First-principles data

At the r²SCAN level, ordered Hf2.5Ti0.5In2 (P4/mmm) shows a number of electrons in occupied 5p states per In atom of 2.3 and an occupied In 5p band center relative to the Fermi level of -3.16 eV. According to r²SCAN, KRbSeO3 (P-3m1) has a number of electrons in occupied 4p states per Rb atom of 6.0, a rubidium 4p band centre (filled states only, valence band top at zero) of -9.34 eV, a number of electrons in occupied 3p states per K atom of 6.0, a potassium 3p band centre (filled states only, valence band top at zero) of -11.65 eV, a number of electrons in occupied 4p states per Se atom of 2.2 and a selenium 4p band centre (filled states only, valence band top at zero) of -4.41 eV. At the r²SCAN level, AlCuPdZr (P-6m2) shows a number of electrons in occupied 4d states per Zr atom of 3.0, an occupied Zr 4d band center relative to the Fermi level of -2.32 eV, a number of electrons in occupied 4d states per Pd atom of 9.2, an occupied Pd 4d band center relative to the Fermi level of -3.90 eV, a number of electrons in occupied 3d states per Cu atom of 9.7 and an occupied Cu 3d band center relative to the Fermi level of -3.51 eV. At the r2SCAN+rVV10 level, SnBi2Te4 (Cmcm) shows a number of electrons in occupied 6s states per Bi atom of 2.0, a bismuth 6s band centre (filled states only, valence band top at zero) of -10.75 eV, a number of electrons in occupied 6p states per Bi atom of 2.6, a number of electrons in occupied 5s states per Sn atom of 1.9, a tin 5s band centre (filled states only, valence band top at zero) of -5.96 eV and a number of electrons in occupied 5p states per Sn atom of 1.9. At the r²SCAN level, Mo2RuSe4 (P1) shows a number of electrons in occupied 4d states per Ru atom of 7.0, a ruthenium 4d band centre (filled states only, valence band top at zero) of -3.21 eV, a number of electrons in occupied 4d states per Mo atom of 5.1, a molybdenum 4d band centre (filled states only, valence band top at zero) of -2.69 eV, a number of electrons in occupied 4p states per Se atom of 4.3 and a selenium 4p band centre (filled states only, valence band top at zero) of -3.26 eV. At the r²SCAN level, MgCoRhGa (F-43m) shows a number of electrons in occupied 4p states per Ga atom of 2.7 and an occupied Ga 4p band center relative to the Fermi level of -3.53 eV. According to r²SCAN, W2Y4Ge3C3 (C2/c) has a number of electrons in occupied 4d states per Y atom of 2.1, a number of electrons in occupied 5d states per W atom of 4.8, an occupied W 5d band center relative to the Fermi level of -3.28 eV, a number of electrons in occupied 4s states per Ge atom of 1.4, an occupied Ge 4s band center relative to the Fermi level of -8.94 eV and a number of electrons in occupied 4p states per Ge atom of 2.9. According to r²SCAN, MnTiSi (P-62m) has a number of electrons in occupied 3d states per Ti atom of 3.0, an occupied Ti 3d band center relative to the Fermi level of -1.89 eV, a number of electrons in occupied 3d states per Mn atom of 5.7, an occupied Mn 3d band center relative to the Fermi level of -2.74 eV, a number of electrons in occupied 3p states per Si atom of 3.3 and an occupied Si 3p band center relative to the Fermi level of -3.48 eV. According to r²SCAN, In2C3N6 (R-3c) has a number of electrons in occupied 5s states per In atom of 0.6, an indium 5s band centre (filled states only, valence band top at zero) of -6.48 eV, a number of electrons in occupied 5p states per In atom of 0.9, an indium 5p band centre (filled states only, valence band top at zero) of -5.18 eV, a number of electrons in occupied 2p states per C atom of 1.9 and a carbon 2p band centre (filled states only, valence band top at zero) of -4.71 eV. According to r²SCAN, K2PbHgF6 (P4mm) has a number of electrons in occupied 5d states per Hg atom of 9.9, a mercury 5d band centre (filled states only, valence band top at zero) of -4.94 eV, a number of electrons in occupied 2p states per F atom of 5.7 and a fluorine 2p band centre (filled states only, valence band top at zero) of -3.31 eV. At the r2SCAN+rVV10 level, C5H4O4N2 (P21) shows a number of electrons in occupied 2p states per C atom of 2.6, a carbon 2p band centre (filled states only, valence band top at zero) of -5.19 eV, a number of electrons in occupied 1s states per H atom of 0.6, a hydrogen 1s band centre (filled states only, valence band top at zero) of -6.72 eV, a number of electrons in occupied 2p states per O atom of 4.3 and an oxygen 2p band centre (filled states only, valence band top at zero) of -4.31 eV. According to r²SCAN, AlAu6Zr2 (C2/m) has a number of electrons in occupied 4d states per Zr atom of 3.1, an occupied Zr 4d band center relative to the Fermi level of -3.06 eV, a number of electrons in occupied 5d states per Au atom of 9.6, an occupied Au 5d band center relative to the Fermi level of -5.29 eV, a number of electrons in occupied 3p states per Al atom of 2.5 and an occupied Al 3p band center relative to the Fermi level of -4.24 eV. According to r²SCAN, RhNiBaP2 (I-4m2) has a number of electrons in occupied 3p states per P atom of 4.0 and an occupied P 3p band center relative to the Fermi level of -4.21 eV. According to r²SCAN, LaBa2SbO6 (C2/m) has a number of electrons in occupied 5s states per Sb atom of 0.7, an antimony 5s band centre (filled states only, valence band top at zero) of -6.77 eV, a number of electrons in occupied 5p states per Sb atom of 1.1, an antimony 5p band centre (filled states only, valence band top at zero) of -3.62 eV, a number of electrons in occupied 2p states per O atom of 5.1 and an oxygen 2p band centre (filled states only, valence band top at zero) of -1.41 eV. According to r2SCAN+rVV10, Cs3Ta2OCl10 (I4/mmm) has a number of electrons in occupied 5p states per Cs atom of 6.0, a cesium 5p band centre (filled states only, valence band top at zero) of -8.84 eV, a number of electrons in occupied 5d states per Ta atom of 2.8, a tantalum 5d band centre (filled states only, valence band top at zero) of -5.51 eV, a number of electrons in occupied 2p states per O atom of 4.7 and an oxygen 2p band centre (filled states only, valence band top at zero) of -6.24 eV. At the r2SCAN+rVV10 level, NH4(HF)3F (R3c) shows a number of electrons in occupied 2p states per N atom of 4.2, a nitrogen 2p band centre (filled states only, valence band top at zero) of -4.25 eV, a number of electrons in occupied 1s states per H atom of 0.4, a hydrogen 1s band centre (filled states only, valence band top at zero) of -4.52 eV, a number of electrons in occupied 2p states per F atom of 5.6 and a fluorine 2p band centre (filled states only, valence band top at zero) of -1.12 eV. At the r2SCAN+U level, CoNa6Cl8 (R-3m) shows a number of electrons in occupied 3d states per Co atom of 7.2, a cobalt 3d band centre (filled states only, valence band top at zero) of -2.63 eV, a number of electrons in occupied 3p states per Cl atom of 5.7 and a chlorine 3p band centre (filled states only, valence band top at zero) of -1.42 eV. At the r²SCAN level, strontium thioaluminate (Cccm) shows a number of electrons in occupied 3p states per Al atom of 1.6, a number of electrons in occupied 3p states per S atom of 4.9 and a sulfur 3p band centre (filled states only, valence band top at zero) of -1.67 eV. At the r²SCAN level, RhMgTe (F-43m) shows a number of electrons in occupied 4d states per Rh atom of 8.7, an occupied Rh 4d band center relative to the Fermi level of -2.15 eV, a number of electrons in occupied 5s states per Te atom of 1.8, an occupied Te 5s band center relative to the Fermi level of -12.37 eV, a number of electrons in occupied 5p states per Te atom of 4.5 and an occupied Te 5p band center relative to the Fermi level of -4.31 eV. According to r2SCAN+rVV10, Al2Sr2BaP4 (C2/m) has a number of electrons in occupied 5p states per Ba atom of 6.0, a barium 5p band centre (filled states only, valence band top at zero) of -13.14 eV, a number of electrons in occupied 3p states per Al atom of 1.9, a number of electrons in occupied 3p states per P atom of 4.5 and a phosphorus 3p band centre (filled states only, valence band top at zero) of -2.29 eV. At the r²SCAN level, Sn2Ag2Ca2Sr (R-3m) shows a number of electrons in occupied 4d states per Ag atom of 9.9, an occupied Ag 4d band center relative to the Fermi level of -4.98 eV, a number of electrons in occupied 5s states per Sn atom of 1.6, an occupied Sn 5s band center relative to the Fermi level of -7.42 eV, a number of electrons in occupied 5p states per Sn atom of 4.2 and an occupied Sn 5p band center relative to the Fermi level of -1.81 eV. According to r²SCAN, La2PtCuSi4 (Amm2) has a number of electrons in occupied 5d states per La atom of 2.3, an occupied La 5d band center relative to the Fermi level of -2.80 eV, a number of electrons in occupied 4f states per La atom of 0.2, an occupied La 4f band center relative to the Fermi level of -1.95 eV, a number of electrons in occupied 5d states per Pt atom of 8.9 and an occupied Pt 5d band center relative to the Fermi level of -4.63 eV. At the r2SCAN+rVV10 level, SnGaON (Pca21) shows a number of electrons in occupied 5p states per Sn atom of 1.3, a tin 5p band centre (filled states only, valence band top at zero) of -2.97 eV, a number of electrons in occupied 2p states per O atom of 5.0, an oxygen 2p band centre (filled states only, valence band top at zero) of -4.12 eV, a number of electrons in occupied 2p states per N atom of 4.3 and a nitrogen 2p band centre (filled states only, valence band top at zero) of -3.62 eV. According to r²SCAN, IrCoTa2Ge2 (Pm) has a number of electrons in occupied 5d states per Ta atom of 3.9, a tantalum 5d band centre (filled states only, valence band top at zero) of -2.39 eV, a number of electrons in occupied 3d states per Co atom of 7.9, a cobalt 3d band centre (filled states only, valence band top at zero) of -1.82 eV, a number of electrons in occupied 5d states per Ir atom of 7.9 and an iridium 5d band centre (filled states only, valence band top at zero) of -3.39 eV. At the r2SCAN+U level, CH3CeO7S (P43) shows a number of electrons in occupied 5d states per Ce atom of 1.0, a cerium 5d band centre (filled states only, valence band top at zero) of -5.96 eV, a number of electrons in occupied 4f states per Ce atom of 1.1, a cerium 4f band centre (filled states only, valence band top at zero) of -0.18 eV, a number of electrons in occupied 1s states per H atom of 0.5 and a hydrogen 1s band centre (filled states only, valence band top at zero) of -8.20 eV. According to r²SCAN, RhMnP2 (Pmc21) has a number of electrons in occupied 3d states per Mn atom of 5.8, an occupied Mn 3d band center relative to the Fermi level of -2.91 eV, a number of electrons in occupied 4d states per Rh atom of 8.2, an occupied Rh 4d band center relative to the Fermi level of -3.74 eV, a number of electrons in occupied 3p states per P atom of 3.5 and an occupied P 3p band center relative to the Fermi level of -4.98 eV. According to r²SCAN, tetragonal Al3PdCe has a number of electrons in occupied 3p states per Al atom of 2.1 and an occupied Al 3p band center relative to the Fermi level of -2.71 eV. At the r²SCAN level, CuAgZn (C2/m) shows a number of electrons in occupied 3d states per Cu atom of 9.8, an occupied Cu 3d band center relative to the Fermi level of -2.98 eV, a number of electrons in occupied 4d states per Ag atom of 9.9, an occupied Ag 4d band center relative to the Fermi level of -5.35 eV, a number of electrons in occupied 3d states per Zn atom of 10 and an occupied Zn 3d band center relative to the Fermi level of -7.74 eV. According to r²SCAN, Ga7Ba8 (P213) has a number of electrons in occupied 5p states per Ba atom of 6.0, a barium 5p band centre (filled states only, valence band top at zero) of -14.29 eV, a number of electrons in occupied 4s states per Ga atom of 1.4, a gallium 4s band centre (filled states only, valence band top at zero) of -5.47 eV, a number of electrons in occupied 4p states per Ga atom of 2.8 and a gallium 4p band centre (filled states only, valence band top at zero) of -1.58 eV. According to r²SCAN, Pt2Y2La (P4/mbm) has a number of electrons in occupied 5d states per La atom of 2.4, an occupied La 5d band center relative to the Fermi level of -2.06 eV, a number of electrons in occupied 4f states per La atom of 0.2, an occupied La 4f band center relative to the Fermi level of -2.22 eV, a number of electrons in occupied 4d states per Y atom of 1.9 and an occupied Y 4d band center relative to the Fermi level of -2.45 eV. At the r²SCAN level, Ca2Ga7Al (P-4m2) shows a number of electrons in occupied 4s states per Ga atom of 1.1, an occupied Ga 4s band center relative to the Fermi level of -7.02 eV, a number of electrons in occupied 4p states per Ga atom of 2.4, an occupied Ga 4p band center relative to the Fermi level of -3.74 eV, a number of electrons in occupied 3p states per Al atom of 2.1 and an occupied Al 3p band center relative to the Fermi level of -4.13 eV. At the r²SCAN level, Al2Ir2CoMnZr2 (P-4m2) shows a number of electrons in occupied 4d states per Zr atom of 3.2, an occupied Zr 4d band center relative to the Fermi level of -3.01 eV, a number of electrons in occupied 3d states per Mn atom of 5.6, an occupied Mn 3d band center relative to the Fermi level of -3.34 eV, a number of electrons in occupied 3d states per Co atom of 7.8 and an occupied Co 3d band center relative to the Fermi level of -2.21 eV.